First-principles data

crystal	space group	method	remark	total spin moment [μB/formula unit]
trigonal PtCo$_2$	P$\bar{3}$m1, trigonal	PBEsol+SOC	-	3.63
monoclinic NbO(PO$_4$) (niobium oxyphosphate)	Cc, monoclinic	DFT-r2SCAN	-	0.00
orthorhombic MnSeO$_4$ (manganese selenate)	Ama2, orthorhombic	r2SCAN+rVV10	another spin order may be lower	3.0
triclinic Cd$_4$Mg$_3$CaGe$_8$N$_{16}$	P1, triclinic	HSE06+D3	-	0.00